{"compound": "InCu", "space_group": "I4/m", "method": "r²SCAN", "formation energy per atom [eV atom⁻¹]": 0.05}